Simulation summary

hexagonal tantalum diboride, isolated Si solute atom by DFT (r2SCAN) (remark: it replaces B; with a chemical potential of -0.46 eV for the replaced atom) → E$_{sol}$ relative to the pure solute element 3.22 eV
hexagonal graphite (carbon), isolated Ni solute atom by r²SCAN+rVV10 (remark: it replaces C) → E$_{sol}$ relative to the pure solute element 5.45 eV, solution energy at the solubility limit 5.45 eV, volume change 2.7 Å³ per solute atom